Simulation summary

We ran DFT (r2SCAN) on Ga4La2Ni3Ru (space group P-4m2) (remark: metallic, and in good metals electrons carry most of the heat) and found that its ratio of bulk modulus to shear modulus is 2.88, its compressional wave velocity is 4.56 km s⁻¹, its speed of sound (transverse waves) is 2.22 km s⁻¹, its average elastic wave velocity v_m is 2.50 km s⁻¹, its θ_Debye is 285 K and its minimum lattice thermal conductivity is 0.74 W m⁻¹ K⁻¹.